Mg7Al22O40 [C2]; r²SCAN; cell volume 1301 Å³; number of atoms in the cell 138